formula & space group & method & remark & result \\
\hline
GaAlNSb & Pmn21 & r2SCAN & doubtful: it relaxed to a cell whose proportions differ from the given one's by over 8% & unit cell volume (8 atoms) 155.0 Å³ \\
NiTiGe$_{2}$ & P4/nmm & PET-OMat-S (machine-learned potential) & - & cell volume V 117.7 Å³; number of formula units Z 2 \\
ZnHg$_{2}$CdS$_{4}$ & Ama2 & r2SCAN & - & volume of the conventional unit cell 774.0 Å³; number of atoms in the cell 32 \\
ordered Mg$_{0.25}$Hg$_{0.75}$Te & R3m & r2SCAN & - & cell volume (hexagonal axes, 24 atoms) 841.7 Å³; volume per atom 35.07 Å³ \\
W$_{2}$Se$_{3}$S & Cm & PBE+D3(BJ) & - & unit-cell volume 231.5 Å³; number of formula units Z 2 \\
Co$_{4}$SiGe$_{3}$ & Pm & PBEsol & - & conventional cell volume 98.68 Å³; number of formula units Z 1; volume per atom 12.34 Å³ \\
Hf$_{3}$S$_{4}$SeTe & Cm & rVV10 & - & unit-cell volume 450.6 Å³; number of formula units Z 2 \\
cubic inverse perovskite Ca$_{3}$SiO & - & r²SCAN+rVV10 & - & unit-cell volume 102.6 Å³; number of formula units Z 1 \\
As2Sb2Te3 & R-3m & rVV10 & - & unit cell volume (hexagonal axes) 639.2 Å³; number of formula units Z 3 \\
Mn$_{2}$MgNAs & Cmcm & PBEsol & - & unit cell volume (Z = 4) 238.7 Å³ \\
SnSi5 & P3m1 & WC & - & unit-cell volume 133.8 Å³; number of formula units Z 1 \\
A15 iron & - & EAM (force field) & - & conventional cell volume (8 atoms) 98.72 Å³ \\